Computed values

Within r2SCAN, orthorhombic MgMnSn (#62) is found to have an energy above the convex hull of 49 meV/atom, a crystal binding energy relative to isolated atoms of 2.85 eV per atom, an electronic DOS g(EF) of 0.06 per eV per atom, an unenhanced Sommerfeld coefficient γ of 0.45 mJ/(mol K²), a density ρ of 5.14 g/cc and a formation energy E_f calculated with spin–orbit coupling (SOC) of -0.118 eV per atom.